Simulation summary

According to HSE06, NiTeO3 (space group No. 62) (remark: with a line 81% as strong at 583 cm⁻¹) has a HSE06 frequency of the most intense IR mode of 620 cm-1.